DFT results

BiFeB2O6 (R-3); r2SCAN+U; total magnetic moment per formula unit 0.00 μB
Sr2Ta2O7 (Cmcm); r2SCAN; total magnetic moment per formula unit 0.00 μB
Ta2CoMg2O8 (C2/c); PBE+U; total magnetic moment per formula unit 3.00 μB
PuPa3Rb4S12 (Im-3m); r2SCAN+rVV10; total magnetic moment per formula unit 0.00 μB
Mn2ThAs2 (I4/mmm); r2SCAN; total magnetic moment per formula unit 0.00 μB
NiAg2O2 (R-3m); PBEsol+SOC (remark: other calculations of this phase find no net moment); total magnetic moment per formula unit 0.57 μB
Os2TiZr (Fm-3m); r2SCAN; total magnetic moment per formula unit 0.00 μB
Al19Y20B18 (P321); r2SCAN; total magnetic moment per formula unit 0.00 μB
Tb3Te4Br (Pnma); r2SCAN (remark: 4f moments left out); total magnetic moment per formula unit 0.00 μB
Pd5Mn3 (P2/m); BEEF-vdW; total magnetic moment per formula unit 0.00 μB
CaRh2Ge2 (I4/mmm); r2SCAN; total magnetic moment per formula unit 0.00 μB
MoI2 (Cmce); MS2; total magnetic moment per formula unit 0.00 μB
Ir3Ru3Ce2B4 (P2/m); r2SCAN (remark: the magnetic order is undecided); total magnetic moment per formula unit 1.61 μB
PaTlO3 (Pm-3m); r2SCAN; total magnetic moment per formula unit 0.00 μB
CdAuRb2 (R3m); r2SCAN+rVV10; total magnetic moment per formula unit 0.00 μB
CrBaTe3 (Pbcm); r2SCAN+rVV10; total magnetic moment per formula unit 3.24 μB
Au5IrCr2 (I4/mmm); HSE06 (remark: another spin order may be lower); total magnetic moment per formula unit 8.33 μB
CdNa6Te4 (P63mc); r2SCAN+rVV10; total magnetic moment per formula unit 0.00 μB
V2TiSr3O9 (P-3m1); r2SCAN (remark: other calculations of this phase find no net moment); total magnetic moment per formula unit 2.00 μB
AgCrOF4 (P-1); r2SCAN+U; total magnetic moment per formula unit 1.00 μB
Fe3B2 (P4/mbm); LDA; total magnetic moment per formula unit 4.91 μB
NiCo3TaTi (R3m); PBEsol (remark: another spin order may be lower); total magnetic moment per formula unit 0.57 μB
Li10Co2O7 (I-4m2); r2SCAN; total magnetic moment per formula unit 0.00 μB
HfGa2O3 (P21/c); r2SCAN; total magnetic moment per formula unit 0.00 μB